| compound | symmetry | theory | remark | total magnetic moment [μB per formula unit] |
|---|---|---|---|---|
| SrEuS2 | R-3m | r2SCAN | - | 7.0 |
| LaSc7Au8Ge8 | P3m1 | r2SCAN | - | 0.00 |
| Y4RuGa | P21/m | r2SCAN | - | 0.00 |
| AgBiOS | P4/nmm | r2SCAN | - | 0.00 |
| Re3Fe3Ga2 | Pmmm | PBEsol | another spin order may be lower | 6.00 |
| Na2Li2CaBi2 | R-3m | HSE06+D3 | - | 0.00 |
| CuMn2Te4 | Fd-3m | r²SCAN+rVV10 | - | 7.12 |
| antiperovskite Co3InN | - | HSE06 | - | 3.21 |
| rock-salt YAs | Fm-3m | HSE06 | - | 0.00 |
| Pt2Sn3Te3 | R-3 | r2SCAN | - | 0.00 |
| AgHg3Ti3NbO12 | R3 | r²SCANh | - | 0.00 |
| CoCuHg2 | P4/mmm | PBE | another spin order may be lower | 1.38 |
| ZrW2 | Fd-3m | r2SCAN | - | 0.00 |
| CdMnSi | P4/nmm | HSEsol | - | 0.00 |
| Mn2Fe10Pt2CoNi | Imm2 | r2SCAN | another spin order may be lower | 39.00 |
| BaPtI4 | I4/mcm | r2SCAN | - | 0.00 |
| CdCuSeSO8 | Cm | PBE | another spin order may be lower | 1.00 |
| Lu2GeO5 | C2/c | r2SCAN | - | 0.00 |
| EuNi4Sb2 | R-3m | HSE06 | another spin order may be lower | 9.08 |
| Pb5Bi4Sn2Te13 | P-1 | r2SCAN | - | 0.00 |
| B2 CoHf | Pm-3m | HSE06 | - | 0.98 |
| Ni3Pd | Imm2 | PBEsol | another spin order may be lower | 2.23 |
| MgZrAlB6 | Pbam | r2SCAN | - | 0.00 |
| BeRh2O4 | Fd-3m | HSE06 | - | 0.00 |